Simulation summary

BiInS3 (No. 11), Er(Bi) defect by HSE06 (remark: further charges may be stable; 4f levels left out) => (2+/0) charge transition level above the VBM 0.27 eV, (2+/0) charge transition level below the CBM 1.70 eV
C12H10Na2O6P2 (No. 15) by r²SCAN+rVV10 => hole effective mass at 24° from the normal to the bc plane 13 m_0, hole effective mass along [010] 15 m_0, hole mass 24° off the c-axis 27 m_0
Im-3m Mo(110) on Pbcn FeAl3Si2(110) by r²SCAN+rVV10 => interfacial work of separation 3.87 J m-2, shortest interfacial contact distance 2.47 Å, Φ(Mo) − Φ(FeAl3Si2) 0.255 eV
Ag3CsSe4Zr (No. 215) by r²SCAN+rVV10 => distance to the convex hull 134 meV/atom, cohesive energy of the solid 3.78 eV per atom, ρ 4.93 g/cm³
Ga3NiRu2Zr3 (No. 189) by r2SCAN => Zr 4d contribution to N(E_F) in states per eV per Zr atom 0.65, Ni 3d contribution to N(E_F) in states per eV per Ni atom 0.55, Ru 4d contribution to N(E_F) in states per eV per Ru atom 0.61, Ga 4s contribution to N(E_F) in states per eV per Ga atom 0.021, Ga 4p contribution to N(E_F) in states per eV per Ga atom 0.51
Pd3ScZr (No. 12) by r2SCAN => free-carrier plasma frequency 3.28 eV, rms electron group velocity at E_F 3.79 ×10⁵ m/s, ρ_0 × λ 19.6 ×10⁻¹⁶ Ω m², lowest plasma frequency ω_p 2.92 eV, largest principal value of ω_p 3.75 eV, product of bulk resistivity and mean free path (ρ_0λ) along the optimal axis 17.0 ×10⁻¹⁶ Ω m²
PtRu (No. 187) by LAK => average DOS within approximately ±0.2 eV of the Fermi level 1.395 states/eV per atom, mean carrier speed at the Fermi energy 3.524 10⁵ m/s, direction-averaged ω_p 6.419 eV, ħω_p,ab 6.543 eV, ħω_p,c 6.164 eV, product of resistivity and electron mean free path, averaged over directions 5.636 10⁻¹⁶ Ω m²
CoB (Pnma) by PBEsol => net magnetic moment μ 0.0 μB/atom